First-principles data

Formula	Symmetry	Theory	Splitting between majority- and minority-spin CBMs [eV]
Cr3CaCs4I12	Im-3, No. 204	r²SCAN	2.24
Mn5Fe2S8	I-4m2	r2SCAN+rVV10	1.01